| formula | symmetry | theory | cell volume V (Z = 2) [Å³] | volume per atom [Å³] |
|---|---|---|---|---|
| Ta$_2$VCo$_2$Ni | C2/m | optPBE-vdW | 160.3 | 13.36 |